Simulation summary

- tetragonal Nb$_{3}$VW$_{4}$ (P4/mmm, #123): r²SCAN permittivity at 633 nm (ε1) -3.5, permittivity at 633 nm (ε2) 22
- orthorhombic AuSc$_{6}$S$_{4}$ (Cmcm, #63): r²SCAN permittivity at 633 nm (ε1) -4.7, permittivity at 633 nm (ε2) 11
- tetragonal SrTaNbIr$_{2}$ (I$\bar{4}$m2, #119): r²SCAN permittivity at 633 nm (ε1) 5.1, permittivity at 633 nm (ε2) 14
- tetragonal Ca$_{2}$Pt$_{3}$Ga$_{4}$Sn (P$\bar{4}$m2, #115): r²SCAN permittivity at 633 nm (ε1) -6.9, permittivity at 633 nm (ε2) 17
- tetragonal ThCd$_{2}$Pb (P4/mmm, #123): r²SCAN permittivity at 633 nm (ε1) -10, permittivity at 633 nm (ε2) 14
- rhombohedral HfPd$_{3}$ (R$\bar{3}$m, #166): r²SCAN permittivity at 633 nm (ε1) 20, permittivity at 633 nm (ε2) 26
- Ca2Pd3GeSi4 (P-4m2): r²SCAN permittivity at 633 nm (ε1) -4.3, permittivity at 633 nm (ε2) 17
- tetragonal BaNiSi (P4/nmm, #129): r2SCAN+rVV10 permittivity at 633 nm (ε1) -1.0, permittivity at 633 nm (ε2) 8.3
- tetragonal ScPd$_{4}$CuGa$_{2}$ (P4/mmm, #123): r²SCAN permittivity at 633 nm (ε1) 3.5, permittivity at 633 nm (ε2) 16
- hexagonal Zr$_{3}$Ta$_{2}$Ga$_{3}$ (P6$_{3}$/mcm, #193): r²SCAN permittivity at 633 nm (ε1) 4.4, permittivity at 633 nm (ε2) 27
- Sc2PtP (Amm2): r²SCAN permittivity at 633 nm (ε1) 13, permittivity at 633 nm (ε2) 14
- tetragonal CaCuAuSi$_{2}$ (I$\bar{4}$m2, #119): r²SCAN permittivity at 633 nm (ε1) 1.2, permittivity at 633 nm (ε2) 7.6
- trigonal LaCeCu$_{2}$Ge$_{2}$ (P$\bar{3}$m1, #164): r²SCAN permittivity at 633 nm (ε1) 1.7, permittivity at 633 nm (ε2) 15
- Ta4Rh5In (P4/mmm): r²SCAN permittivity at 633 nm (ε1) 3.9, permittivity at 633 nm (ε2) 28
- La2Ir (Pnma): r²SCAN permittivity at 633 nm (ε1) 3.9, permittivity at 633 nm (ε2) 14
- cubic ScNi$_{4}$Au (F$\bar{4}$3m, #216): r²SCAN permittivity at 633 nm (ε1) -13, permittivity at 633 nm (ε2) 23
- orthorhombic ScHfZn$_{6}$ (Amm2, #38): r²SCAN permittivity at 633 nm (ε1) -5.2, permittivity at 633 nm (ε2) 18
- ScCoCuIn (F-43m): r²SCAN permittivity at 633 nm (ε1) -0.41, permittivity at 633 nm (ε2) 14
- monoclinic MgBi$_{2}$ (C2/m, #12): r2SCAN+rVV10 permittivity at 633 nm (ε1) -6.5, permittivity at 633 nm (ε2) 28
- Sc2Pd2Al3 (C2/m): r²SCAN permittivity at 633 nm (ε1) -5.5, permittivity at 633 nm (ε2) 15
- monoclinic Ir$_{2}$Zn$_{6}$Ga (C2/m, #12): r²SCAN permittivity at 633 nm (ε1) 4.7, permittivity at 633 nm (ε2) 16
- hexagonal Ca$_{2}$AgZn$_{2}$P$_{3}$ (P6$_{3}$/mmc, #194): r²SCAN permittivity at 633 nm (ε1) 15, permittivity at 633 nm (ε2) 2.0
- hexagonal Y$_{2}$ZrIr$_{3}$ (P6$_{3}$/mmc, #194): r²SCAN permittivity at 633 nm (ε1) -0.02, permittivity at 633 nm (ε2) 25
- MgPt7Sb2 (I4/mmm): r²SCAN permittivity at 633 nm (ε1) -8.4, permittivity at 633 nm (ε2) 26